Calculated properties

Formula, Space group, Theory, Remark, Formation energy referenced to the R-3m phases of CuGaO2 and CuInO2 [meV atom⁻¹]
Cu3In2GaO6, C2/m, DFT-LDA, doubtful: it includes the strain energy of another functional's geometry, 12.81